compound & system & functional & remark & result \\
\hline
non-crystalline La2O3 & substitutional N on the O site & HSE06 & this method failed its lab check; a learned potential made the glass & CTL standard deviation across sites, (+1/0), relative to E_VBM 0.25 eV; CTL standard deviation across sites, (0/-1), relative to E_VBM 0.26 eV; CTL standard deviation across sites, (+1/-1), relative to E_VBM 0.19 eV \\
non-crystalline Zr2Al2O7 & substitutional Hf on the Zr site & HSE06 & this method failed its lab check; a learned potential made the glass; the carrier often lies away from the defect & CTL standard deviation across sites, (+1/0), relative to E_VBM 0.29 eV; CTL standard deviation across sites, (0/-1), relative to E_VBM 0.15 eV \\
non-crystalline ZrSiO4 & substitutional Bi on the Zr site & HSE06 & this method failed its lab check; a learned potential made the glass & CTL standard deviation across sites, (0/-1), relative to E_VBM 0.17 eV; CTL standard deviation across sites, (-1/-2), relative to E_VBM 0.28 eV \\
non-crystalline Al2HfO5 & electrons trapped by the film itself & HSE06 & this method failed its lab check; a learned potential made the glass & CTL standard deviation across sites, (0/-1), relative to E_VBM 0.30 eV; CTL standard deviation across sites, (-1/-2), relative to E_VBM 0.45 eV; CTL standard deviation across sites, (0/-2), relative to E_VBM 0.25 eV \\
non-crystalline Al2O3 & Ca at an interstitial site & HSE06 & this method failed its lab check; a learned potential made the glass & CTL standard deviation across sites, (+1/0), relative to E_VBM 0.41 eV \\
non-crystalline InGaZnO4 & substitutional Ir on the In site & HSE06 & this method failed its lab check; a learned potential made the glass; often metastable & CTL standard deviation across sites, (0/-1), relative to E_VBM 0.48 eV; CTL standard deviation across sites, (-1/-2), relative to E_VBM 0.31 eV; CTL standard deviation across sites, (0/-2), relative to E_VBM 0.31 eV \\
non-crystalline SiN1.333 & substitutional Yb on the Si site & HSE06 & this method failed its lab check in oxides; a learned potential made the glass & CTL standard deviation across sites, (0/-1), relative to E_VBM 0.36 eV; CTL standard deviation across sites, (-1/-2), relative to E_VBM 0.46 eV \\
non-crystalline GeO2 & substitutional F on the O site & HSE06 & this method failed its lab check; a learned potential made the glass & CTL standard deviation across sites, (+1/0), relative to E_VBM 0.49 eV; CTL standard deviation across sites, (0/-1), relative to E_VBM 0.32 eV; CTL standard deviation across sites, (+1/-1), relative to E_VBM 0.28 eV \\
amorphous Hf2Si2O5N2 & Zr on Hf's site & HSE06 & this method failed its lab check in oxides; a learned potential made the glass; the carrier often lies away from the defect & CTL standard deviation across sites, (+1/0), relative to E_VBM 0.16 eV \\
hydrogenated amorphous silicon, with 10% H & electrons trapped by the film itself & HSE06 & this method failed its lab check in oxides; a learned potential made the glass & CTL standard deviation across sites, (0/-1), relative to E_VBM 0.34 eV \\
non-crystalline Ta2O5 & substitutional Be on the Ta site & HSE06 & this method failed its lab check; a learned potential made the glass & CTL standard deviation across sites, (-1/-2), relative to E_VBM 0.45 eV; CTL standard deviation across sites, (-2/-3), relative to E_VBM 0.17 eV; CTL standard deviation across sites, (-1/-3), relative to E_VBM 0.22 eV \\
amorphous Si4O5N2 & Os on Si's site & HSE06 & this method failed its lab check in oxides; a learned potential made the glass; HSE06 spreads holes too much in silica & CTL standard deviation across sites, (+1/0), relative to E_VBM 0.34 eV; CTL standard deviation across sites, (0/-1), relative to E_VBM 0.38 eV; CTL standard deviation across sites, (-1/-2), relative to E_VBM 0.71 eV \\
non-crystalline SiO2 & substitutional As on the O site & HSE06 & this method failed its lab check; a learned potential made the glass; HSE06 spreads holes too much in silica & CTL standard deviation across sites, (+1/0), relative to E_VBM 0.44 eV; CTL standard deviation across sites, (0/-1), relative to E_VBM 0.10 eV \\
non-crystalline La2Si2O7 & substitutional N on the O site & HSE06 & this method failed its lab check; a learned potential made the glass & CTL standard deviation across sites, (+1/0), relative to E_VBM 0.64 eV; CTL standard deviation across sites, (0/-1), relative to E_VBM 0.28 eV; CTL standard deviation across sites, (+1/-1), relative to E_VBM 0.35 eV \\
non-crystalline LaAlO3 & B at an interstitial site & HSE06 & this method failed its lab check; a learned potential made the glass & CTL standard deviation across sites, (+3/+2), relative to E_VBM 0.28 eV; CTL standard deviation across sites, (+2/+1), relative to E_VBM 0.20 eV; CTL standard deviation across sites, (+3/+1), relative to E_VBM 0.23 eV \\
amorphous ZrO2 & interstitial Ni & HSE06 & this method failed its lab check; a learned potential made the glass & CTL standard deviation across sites, (+3/+2), relative to E_VBM 0.35 eV; CTL standard deviation across sites, (+2/+1), relative to E_VBM 0.22 eV; CTL standard deviation across sites, (+1/0), relative to E_VBM 0.35 eV \\